First-principles data

formula	symmetry	method	result
SnGeBi4Te8	C2/m	r2SCAN+rVV10	volume of the unit cell 936.0 Å³; number of formula units Z 2
PdAuAg4	C2/m	PET-OMat-S (machine-learned potential)	unit-cell volume 207.8 Å³; number of formula units Z 2